HSE06 predicts that YScCS in P-6m2 has a unit cell volume (Z = 2) of 137.1 Å³.
r²SCAN+U gives VMg2O3 in P-3m1, no. 164 a conventional cell volume of 57.24 Å³ and a number of formula units Z of 1.